Calculated properties

ZrTi$_2$TaGe$_2$ in P4mm was studied in PET-MAD-S 1.6 (machine-learned potential), where its cell volume V (6 atoms) equals 102.8 Å³.